Formula  Space group  Method  Result
Ta2Ru2IrCo3  C2/m, monoclinic  HSE06  volume of the conventional unit cell 211.0 Å³; number of atoms in the cell 16
NbMoSe4  C2/m  r2SCAN+D3(BJ)  volume of the conventional unit cell (Z = 4) 508.8 Å³
RhCuAl4  I422, tetragonal  PBE  volume of the conventional unit cell 184.5 Å³; number of formula units Z 2
K3AgSn2O6  P21  r2SCAN  volume of the conventional unit cell (24 atoms) 413.3 Å³
Y7Rh2Te2  Imm2  r2SCAN  volume of the conventional unit cell (22 atoms) 595.3 Å³
CaPbS2  P4/mmm, tetragonal  vdW-DF-cx  volume of the conventional unit cell 97.76 Å³; number of atoms in the cell 4
Li6CuB4O10  P-1, triclinic  r2SCAN+U  volume of the conventional unit cell (21 atoms) 198.2 Å³; volume per atom 9.440 Å³
Pt4Se3S  I-42m, tetragonal  SG4  volume of the conventional unit cell 326.9 Å³; number of formula units Z 2; volume per atom 20.43 Å³
CaIrO3F  Pca2_1, orthorhombic  r2SCAN  volume of the conventional unit cell 295.0 Å³; number of formula units Z 4
MgAl2O4 (magnesium aluminate)  Imma, orthorhombic  HSE06  volume of the conventional unit cell 524.2 Å³; number of formula units Z 8
KAlO2 (potassium aluminate)  I-42d, tetragonal  HSE06  volume of the conventional unit cell 231.5 Å³; number of atoms in the cell 16; volume per atom 14.47 Å³
Rh2NiCuAl4  Amm2, orthorhombic  HSE06  volume of the conventional unit cell 205.4 Å³; number of atoms in the cell 16
Sr2GaAl  P21/m  r2SCAN  volume of the conventional unit cell (8 atoms) 260.1 Å³
FeGe2 (iron digermanide)  P4_2/mnm, tetragonal  SCAN+rVV10  volume of the conventional unit cell 95.93 Å³; number of formula units Z 2
Y2IrNi  P2_1/m, monoclinic  r2SCAN  volume of the conventional unit cell 166.6 Å³; number of atoms in the cell 8
ordered Mg0.5Zn0.5F2  Cmmm, orthorhombic  LDA  volume of the conventional unit cell (12 atoms) 128.3 Å³